- amorphous SiAlOx (Si:Al = 74:26): r2SCAN+rVV10 (remark: a learned potential made the glass; the cells have voids; this method failed its lab check; its conductivities tend to be low) thermal conductivity (Allen-Feldman, 300 K) 0.902 W/m-K, thermal diffusivity (300 K) 0.518 mm²/s
- amorphous Ge14Ga8Te78: r2SCAN+rVV10 (remark: a learned potential made the glass; this method failed its lab check; its conductivities tend to be low) thermal conductivity (Allen-Feldman, 300 K) 0.128 W/m-K, thermal diffusivity (300 K) 0.112 mm²/s
- amorphous HfAlLaTiOx (Hf:Al:La:Ti = 39:21:20:20): r2SCAN+rVV10 (remark: a learned potential made the glass; this method failed its lab check; its conductivities tend to be low) thermal conductivity (Allen-Feldman, 300 K) 0.821 W/m-K, thermal diffusivity (300 K) 0.338 mm²/s
- amorphous As–Te–Se (31 at.% As, 11 at.% Te and 58 at.% Se): r2SCAN+rVV10 (remark: a learned potential made the glass; this method failed its lab check; its conductivities tend to be low) thermal conductivity (Allen-Feldman, 300 K) 0.144 W/m-K, thermal diffusivity (300 K) 0.110 mm²/s